DFT results

Cd2MnTe3 (space group P3m1) / HSE / theoretical direct band gap 2.01 eV / theoretical SOC-corrected band gap 1.82 eV
rhombohedral sodium erbium oxide (NaErO2) (space group R-3m) / r²SCAN / mass density 6.91 g/cm³ / energy relative to the most stable decomposition products 5 meV/atom